DFT results

In5S5Cl [P21/m, no. 11] by TASK → theoretical direct–fundamental bandgap difference (TASK) 0.05 eV
Ag3TiF7 [R3m] by r²SCAN → lowest Γ-point phonon frequency excluding acoustic modes (imaginary reported as negative) 66.70 1/cm, mean electronic dielectric constant ε_∞ 3.448, long-wavelength index of refraction (isotropic average) 1.857, n_e − n_o -0.043
C7H6ClNO [P21/c, no. 14] by r2SCAN+rVV10 → O-site V_zz 20.2 ×10²¹ V/m², quadrupole asymmetry parameter for oxygen 0.66, modulus of the oxygen nuclear quadrupole coupling e²Qq/h 12.5 MHz, highest O NQR frequency 3.50 MHz, N-site V_zz -10.7 ×10²¹ V/m², quadrupole asymmetry parameter for nitrogen 0.65
TiMo5 [Cmmm, no. 65] by r²SCAN → mean atomic volume 15.6 Å³/atom
Na3U2VS6 [C2/m, no. 12] by r²SCAN → hull distance 19 meV per atom, energy of cohesion 4.69 eV per atom, volumetric mass density 4.94 g cm⁻³, DFT+SOC formation energy -1.640 eV per atom
PtNi5 [P-6m2], +1.5% biaxial strain in the (0001) plane by HSE06 (remark: doubtful) → lowest Γ-point phonon frequency excluding acoustic modes (imaginary reported as negative) 63.54 1/cm
PbTiO3 (PTO) [P21/m, no. 11] by r²SCAN → electron effective mass m_e* along the b direction 1.1 m_0, CB effective mass m_e* at 17° from the a* direction 2.4 m_0, electron effective mass at 17° from the c axis 3.7 m_0
SrS(100) [Fm-3m] on a PbS(100) [Fm-3m] substrate by r2SCAN+rVV10 → work of separation (WoS) 0.929 J/m², closest atomic contact across the interface 2.98 Å
CaRuGe [P4/nmm, no. 129] by r²SCAN → ω_p 2.19 eV, root-mean-square Fermi velocity 3.38 ×10⁵ m/s, interconnect figure of merit ρλ 37.2 ×10⁻¹⁶ Ω m², plasma frequency along the direction where it is lowest 1.06 eV, maximum plasma frequency 2.58 eV, product of bulk resistivity and mean free path (ρ_0λ) along the optimal axis 27.7 ×10⁻¹⁶ Ω m²
La15.1Ta8.6Si7.2Hf3.4O65.6 glass by r2SCAN+rVV10 (remark: a learned potential made the glass; this method failed its lab check; its conductivities tend to be low) → thermal conductivity (Allen-Feldman, 600 K) 0.708 W m-1 K-1
Rb4Ba4TiNb2WO15(O2) [P1, no. 1] by r²SCAN → volumetric mass density 4.93 g cm⁻³, energy relative to competing phases 25 meV per atom, energy of cohesion 5.67 eV per atom
Sr4Ta2O9 [P63/m], interstitial O by r2SCAN with HSE06 band edges (remark: further charges may be stable) → unpaired-electron count n_unp at a net charge of 0 0.00, unpaired-electron count n_unp at a net charge of -1 1, unpaired-electron count n_unp at a net charge of -2 0.00
V2Co [I4/mcm] by PET-OMat-S (machine-learned potential) → mean atomic volume 12.7 Å³/atom
AuIn3Te5 [R3, no. 146] by r2SCAN+rVV10 → mean atomic volume 34.0 Å³/atom
NbTeBr3 [P2/c, no. 13] by r2SCAN+rVV10 → hull distance 0.0 meV per atom, energy of cohesion 3.65 eV per atom, volumetric mass density 5.13 g cm⁻³, DFT+SOC formation energy -0.901 eV per atom
TiIrGe [F-43m, no. 216], (331) surface plane by r²SCAN → specific surface energy 1.69 J/m²